First-principles data

crystal & symmetry & method & result \\
\hline
Sc2InN & R-3m & r²SCAN & unit-cell volume (hexagonal axes) 205.4 Å³; number of formula units Z 3 \\
LaAlO3 & I4/mcm & SevenNet-l3i5 (machine-learned potential) & volume of the conventional unit cell (Z = 4) 222.7 Å³ \\
Co4Cu & I4/m & GGA-PBEsol & volume of the unit cell (10 atoms) 106.6 Å³ \\
KBa2Nb3O9 & P-3m1 & MACE-MPA-0 (machine-learned potential) & unit-cell volume (Z = 1) 210.0 Å³ \\
AsF5 & I4/m & PET-OMat-S+D3(BJ) (machine-learned potential) & unit cell volume (Z = 2) 164.0 Å³; volume per atom 13.67 Å³ \\
Cd2Be2S3Se & Pmm2 & GGA-PBEsol & cell volume 156.8 Å³; number of formula units Z 1 \\
B3AlN3As & Pm & DFT-LDA & conventional cell volume 78.10 Å³; number of atoms in the cell 8 \\
Hf6In2N & P-3m1 & r²SCAN & unit-cell volume (9 atoms) 175.0 Å³; volume per atom 19.45 Å³ \\
ZnIn2HfO6 & R3 & r²SCAN+D3(BJ) & unit cell volume (hexagonal axes) 361.9 Å³; number of atoms in the cell 30 \\
AgCuVO4 & Pnma & PBE+U & unit cell volume (28 atoms) 352.2 Å³ \\
In3GaN4 & Pm-3m & PET-OMAD-S (machine-learned potential) & cell volume V 95.49 Å³; number of formula units Z 1 \\
RhSbSe & P2_13 & r²SCAN+D4 & cell volume V 238.3 Å³; number of formula units Z 4 \\
SnPbSi2O8 & P2/m & GGA-PBEsol & unit cell volume 124.5 Å³; number of formula units Z 1 \\
orthorhombic NaNH2 & - & r²SCAN & volume of the conventional unit cell (64 atoms) 720.0 Å³ \\
Ge2SnS2Te & P-3m1 & r²SCAN & volume of the unit cell 140.9 Å³; number of formula units Z 1; volume per atom 23.48 Å³ \\
Cs3RbS2 & P-4m2 & GGA-PBEsol & volume of the unit cell 249.6 Å³; number of atoms in the cell 6 \\
BaPtGa3 & I4mm & PET-OMAD-S (machine-learned potential) & unit cell volume (Z = 2) 213.6 Å³ \\
WCS & C2/m & GGA-PBE & unit-cell volume 143.5 Å³; number of formula units Z 4 \\
Ta7Nb & C2/m & r²SCAN & unit cell volume 289.3 Å³; number of formula units Z 2; volume per atom 18.08 Å³ \\
BaCaSn2O6 & P4/mmm & DFT-LDA & cell volume 132.8 Å³; number of formula units Z 1; volume per atom 13.28 Å³ \\
GaScN2 & P-4m2 & PET-OMAD-S (machine-learned potential) & volume of the conventional unit cell 51.08 Å³; number of atoms in the cell 4 \\
ScCo3C & Pm-3m & GGA-PBEsol & conventional cell volume (Z = 1) 53.20 Å³ \\
TaZn7 & Fm-3m & optPBE-vdW & unit cell volume 502.6 Å³; number of formula units Z 4; volume per atom 15.71 Å³ \\
Cs4CdAs2 & R-3m & r²SCAN & unit cell volume (hexagonal axes, Z = 3) 1019 Å³ \\
NaF & P4_2/mcm & r²SCAN+rVV10 & cell volume V 857.0 Å³; number of formula units Z 32; volume per atom 13.39 Å³ \\
SiCl3At & Pmn21 & rev-vdW-DF2 & conventional cell volume 336.8 Å³; number of formula units Z 2; volume per atom 33.68 Å³ \\
Nb3W5 & P4/mmm & GGA-PBEsol & volume of the conventional unit cell 130.3 Å³; number of atoms in the cell 8 \\
CuFeSe2 & P3m1 & PET-OMat-S (machine-learned potential) & unit cell volume 85.44 Å³; number of formula units Z 1 \\
nitratine (NaNO3) & - & GGA-PBE & conventional cell volume (hexagonal axes) 393.3 Å³; number of atoms in the cell 30 \\
Zr2BeB3 & Pmm2 & r²SCAN & unit cell volume 65.76 Å³; number of formula units Z 1 \\
Au2CuSn & Fm-3m & rev-vdW-DF2 & unit cell volume 295.2 Å³; number of atoms in the cell 16 \\
Ti3Ni5 & P4/mmm & r²SCAN+rVV10 & conventional cell volume 98.84 Å³; number of atoms in the cell 8 \\